{"compound": "HfSnSe₂Te₂", "space_group": "P3m1, no. 156", "method": "vdW-DF3-opt2", "cell volume (Z = 1) [Å³]": 171.7}
{"compound": "lead metastannate", "space_group": "R3̄, no. 148", "method": "PET-MAD-S 1.6 (machine-learned potential)", "remark": "doubtful: it relaxed to a cell whose proportions differ from the given one's by over 8%", "cell volume (hexagonal axes) [Å³]": 523.9, "number of atoms in the cell": 30}
{"compound": "Ti₂CuAl", "space_group": "P4/mmm, no. 123", "method": "DFT-PBE", "unit-cell volume (Z = 1) [Å³]": 60.95}
{"compound": "rhombohedral BaTiO3", "space_group": "R3m", "method": "CHGNet 0.3.0 (machine-learned potential)", "unit cell volume (hexagonal axes, 15 atoms) [Å³]": 203.4, "volume per atom [Å³]": 13.56}
{"compound": "chalcopyrite lithium gallium ditelluride", "method": "DFT-r2SCAN", "unit cell volume [Å³]": 482.2, "number of formula units Z": 4}
{"compound": "B₈P₆SbAs", "space_group": "Amm2, no. 38", "method": "DFT-HSE06", "cell volume [Å³]": 398.5, "number of atoms in the cell": 32}
{"compound": "simple cubic elemental bismuth", "space_group": "Pm3̄m, no. 221", "method": "RPBE", "unit-cell volume [Å³]": 35.89, "number of atoms in the cell": 1, "volume per atom [Å³]": 35.89}
{"compound": "La₂ZnZrO₆", "space_group": "R3̄, no. 148", "method": "DFT-r2SCAN", "cell volume (hexagonal axes) [Å³]": 399.3, "number of atoms in the cell": 30}
{"compound": "TlMnOSe", "space_group": "P4/nmm, no. 129", "method": "PET-OMat-S (machine-learned potential)", "cell volume [Å³]": 188.4, "number of atoms in the cell": 8}
{"compound": "BaZn₃(NH₂)₃ClF₄", "space_group": "P1, no. 1", "method": "DFT-HSE06", "volume of the conventional unit cell [Å³]": 248.2, "number of formula units Z": 1, "volume per atom [Å³]": 13.79}
{"compound": "Na₃Os₅Pb₂", "space_group": "P3̄m1, no. 164", "method": "DFT-r2SCAN", "unit cell volume [Å³]": 1742, "number of formula units Z": 8}
{"compound": "SmNi₃Zn₉", "space_group": "C2/m, no. 12", "method": "DFT-r2SCAN", "conventional cell volume (Z = 2) [Å³]": 369.2, "volume per atom [Å³]": 14.20}